{"compound": "Ag₃SbSe₄", "space_group": "I4̄2m", "method": "r2SCAN+rVV10", "conventional cell volume [Å³]": 434.1, "number of formula units Z": 2}
{"compound": "Sr₈AuN₂", "space_group": "C2/m", "method": "r2SCAN+rVV10", "conventional cell volume (Z = 2) [Å³]": 945.8}